Simulation summary

| Compound | Symmetry | Method | Result |
|---|---|---|---|
| HfZn₂GeO₆ | No. 146 | r²SCAN+rVV10 | unit cell volume (hexagonal axes, Z = 3) 312.6 Å³ |
| GaCuMn₄C₂ | No. 187 | PBEsol | unit cell volume 84.27 Å³; number of atoms in the cell 8 |